| Formula | Symmetry | Theory | Result |
|---|---|---|---|
| In2Ga3P4As | Cm | hybrid DFT (HSE06) | cell volume 456.2 Å³; number of atoms in the cell 20; volume per atom 22.81 Å³ |
| SiGe2N4 | P21/m, no. 11 | DFT (PBEsol) | cell volume 164.1 Å³; number of atoms in the cell 14 |
| Y2AlTe | R-3m, no. 166 | DFT (r2SCAN) | cell volume (hexagonal axes, 12 atoms) 339.2 Å³ |
| LaYC4 | P4/nmm | PET-OMAD-S (machine-learned potential) | cell volume 181.1 Å³; number of atoms in the cell 12; volume per atom 15.09 Å³ |
| CoRhSi4 | P4/mmm, no. 123 | MS-B86bl | cell volume (Z = 1) 82.25 Å³ |
| wurtzite CdS | - | DFT (PBEsol) | cell volume (4 atoms) 99.27 Å³ |
| RuCo | R-3m | revPBE | cell volume (hexagonal axes, Z = 3) 76.19 Å³; volume per atom 12.70 Å³ |
| Sc3Fe2Cu | P4/mmm, no. 123 | DFT (PBEsol) | cell volume (6 atoms) 91.04 Å³ |
| Ge8Si7C | Cm, no. 8 | DFT (LDA) | cell volume 622.6 Å³; number of atoms in the cell 32 |
| RbAu3Si | R3m, no. 160 | DFT (PBEsol) | cell volume (hexagonal axes, 15 atoms) 340.1 Å³ |
| C10H6N4O4 | Fmmm | PET-MAD-S 1.6+D3(BJ) (machine-learned potential) | cell volume (96 atoms) 927.2 Å³ |
| CsNaOsO4 | I-4, no. 82 | MACE-MPA-0 (machine-learned potential) | cell volume (14 atoms) 333.8 Å³ |
| Mg2Cd6S3Se5 | Cm, no. 8 | DFT (r2SCAN) | cell volume 860.3 Å³; number of atoms in the cell 32 |
| RaSrSTe | R3m, no. 160 | PET-MAD-S 1.6 (machine-learned potential) | cell volume (hexagonal axes) 438.1 Å³; number of formula units Z 3 |
| CdHgSTe | R3m, no. 160 | Stillinger-Weber (force field) | cell volume (hexagonal axes) 349.4 Å³; number of formula units Z 3 |
| As | R-3m, no. 166 | DFT (r2SCAN) | cell volume (hexagonal axes, 6 atoms) 170.7 Å³; volume per atom 28.45 Å³ |
| Ca2Mg2SiGe | Imma | hybrid DFT (HSE06) | cell volume 565.7 Å³; number of formula units Z 4; volume per atom 23.57 Å³ |
| Au2Pb | Fd-3m | DFT (PBE) | cell volume (24 atoms) 534.6 Å³ |
| ZrTiS4 | P-4m2 | PET-MAD-S 1.6 (machine-learned potential) | cell volume 120.1 Å³; number of atoms in the cell 6 |
| Sr2Y2O5 | C2/m, no. 12 | DFT (r2SCAN) | cell volume (18 atoms) 288.8 Å³ |
| Ca2Ni2Si | Immm, no. 71 | DFT (r2SCAN) | cell volume 186.4 Å³; number of formula units Z 2 |
| Y5Bi | Cmmm, no. 65 | DFT (r2SCAN) | cell volume 372.7 Å³; number of formula units Z 2 |
| CaSrSn2O6 | Amm2, no. 38 | DFT (PBEsol) | cell volume 266.2 Å³; number of formula units Z 2; volume per atom 13.31 Å³ |
| Ca2Rh | Pnma, no. 62 | HISS | cell volume (Z = 4) 307.8 Å³ |
| antiperovskite Sc3InC | Pm-3m | PET-OMAD-S (machine-learned potential) | cell volume 91.26 Å³; number of formula units Z 1 |
| Ni7AuIn4 | P-6m2 | DFT (PBEsol) | cell volume 170.5 Å³; number of formula units Z 1 |
| AuMn | Pm-3m, no. 221 | DFT (r2SCAN) | cell volume 32.91 Å³; number of formula units Z 1 |
| Co2O(PO4) | C2/c, no. 15 | r2SCAN+rVV10 | cell volume 339.5 Å³; number of formula units Z 4 |
| HfTe5 | Cmcm, no. 63 | vdW-DF3-opt2 | cell volume (24 atoms) 792.5 Å³ |
| CaZnBiSb | I4/mmm, no. 139 | DFT (PBEsol) | cell volume (Z = 4) 408.5 Å³; volume per atom 25.53 Å³ |
| Li8TeO6 | R-3, no. 148 | DFT (r2SCAN) | cell volume (hexagonal axes) 416.7 Å³; number of formula units Z 3; volume per atom 9.260 Å³ |
| L12 NbCo3 | Pm-3m, no. 221 | DFT (r2SCAN) | cell volume (Z = 1) 47.52 Å³; volume per atom 11.88 Å³ |